Within PET-MAD-S 1.6 (machine-learned potential), La4Se5S in P-1 is found to have a unit-cell volume of 336.6 Å³ and a number of atoms in the cell of 10. Fe3Ni in Immm was studied in PET-OMat-S (machine-learned potential), where its unit-cell volume (8 atoms) equals 92.37 Å³. SnO2 in P42/nmc was studied in GGA-PBE, where its unit-cell volume equals 71.43 Å³ and its number of formula units Z equals 2. Within EAM (force field), CuAgMg4 in I422 (remark: doubtful: it relaxed to a cell whose proportions differ from the given one's by over 8%) is found to have a unit-cell volume of 249.5 Å³ and a number of formula units Z of 2. Within r²SCAN+rVV10, ZrTlRbTe3 in P21/m is found to have a unit-cell volume of 420.7 Å³ and a number of formula units Z of 2. 2H-TaS2 in P63/mmc was studied in r²SCAN+rVV10, where its unit-cell volume equals 117.0 Å³, its number of formula units Z equals 2 and its volume per atom equals 19.50 Å³. Within r²SCAN, MoFeSr2O6 in Fm-3m is found to have a unit-cell volume of 491.6 Å³, a number of atoms in the cell of 40 and a volume per atom of 12.29 Å³. Within r²SCAN+U, Fe3V5O12 in P1 is found to have a unit-cell volume (20 atoms) of 203.0 Å³ and a volume per atom of 10.15 Å³. Within GGA-PBEsol, Pd3Si4 in C2/m is found to have a unit-cell volume (Z = 2) of 216.6 Å³. Within PBEsol+D3, MgSe in R3m is found to have a unit-cell volume (hexagonal axes, 18 atoms) of 466.4 Å³. SnPbSr2O in P4/mmm was studied in LAK, where its unit-cell volume (5 atoms) equals 138.7 Å³. Within GGA-PBEsol, ScCr2Ge2 in I4/mmm is found to have a unit-cell volume of 156.1 Å³ and a number of atoms in the cell of 10.